Computed values

Compound & Symmetry & Method & Remark & Result \\
\hline
TiTaSi$_{2}$ & #166 & PET-OMat-S (machine-learned potential) & - & volume of the unit cell (hexagonal axes, 12 atoms) 201.2 Å³ \\
rock-salt tantalum carbide & - & r²SCAN & - & volume of the unit cell 88.94 Å³; number of formula units Z 4 \\
Pt$_{2}$IrNb$_{3}$ & #123 & r²SCAN & - & volume of the unit cell (Z = 1) 96.42 Å³ \\
Pt$_{3}$HfSc$_{2}$ & #71 & r²SCAN & - & volume of the unit cell (12 atoms) 223.1 Å³ \\
PbSnS$_{2}$ & #123 & PET-OMAD-S (machine-learned potential) & - & volume of the unit cell 98.75 Å³; number of atoms in the cell 4 \\
Pt$_{4}$GeSn & #187 & rSCAN & - & volume of the unit cell 97.53 Å³; number of formula units Z 1 \\
Al2F3 & C2/m & AM05 & - & volume of the unit cell (Z = 4) 348.7 Å³ \\
Au12Zn3Cu & Im-3m & GGA-PBEsol & - & volume of the unit cell 522.3 Å³; number of formula units Z 2 \\
CuSi2P3 & Imm2 & PET-OMat-S+D3(BJ) (machine-learned potential) & - & volume of the unit cell 209.9 Å³; number of atoms in the cell 12; volume per atom 17.49 Å³ \\
Sn$_{2}$CaS$_{3}$ & #164 & PET-MAD-S 1.6 (machine-learned potential) & - & volume of the unit cell (Z = 1) 146.8 Å³ \\
AlAu & #11 & revPBE+D3(BJ) & doubtful: it relaxed to a cell whose proportions differ from the given one's by over 8% & volume of the unit cell (Z = 4) 130.0 Å³; volume per atom 16.26 Å³ \\
CuRuZrSc & #44 & HSE12s & - & volume of the unit cell (8 atoms) 136.2 Å³; volume per atom 17.02 Å³ \\
KLiSe & P4/nmm & r²SCAN+rVV10 & - & volume of the unit cell 143.5 Å³; number of atoms in the cell 6 \\
HgMnSeTe & #156 & GGA-PBEsol & not the ground state & volume of the unit cell (8 atoms) 233.7 Å³ \\
GeAs$_{5}$ & #12 & PET-OMat-S (machine-learned potential) & - & volume of the unit cell (Z = 2) 242.6 Å³ \\
Co2SnSi2 & P-3m1 & PET-OMAD-S (machine-learned potential) & - & volume of the unit cell (Z = 1) 68.70 Å³ \\
Ni$_{6}$Co$_{2}$MgCa$_{3}$ & #6 & r²SCAN & - & volume of the unit cell (Z = 1) 177.1 Å³; volume per atom 14.76 Å³ \\
hexagonal SnPt & - & GGA-PBEsol & - & volume of the unit cell 80.14 Å³; number of atoms in the cell 4 \\
bcc vanadium & - & PET-OMat-S (machine-learned potential) & - & volume of the unit cell (2 atoms) 26.87 Å³ \\
Sc$_{2}$GeO$_{4}$ & #227 & GGA-PBEsol & - & volume of the unit cell 722.6 Å³; number of atoms in the cell 56 \\
AuAg3 & I4/mmm & HSE & - & volume of the unit cell (8 atoms) 141.1 Å³ \\
simple cubic silicon & - & GGA-PBEsol & - & volume of the unit cell (1 atom) 15.83 Å³ \\
Mn5FeCo2Ni4 & P4/mmm & r²SCAN & - & volume of the unit cell 145.2 Å³; number of atoms in the cell 12 \\
AlBSb$_{2}$ & #115 & PET-MAD-S 1.6 (machine-learned potential) & - & volume of the unit cell (4 atoms) 94.08 Å³ \\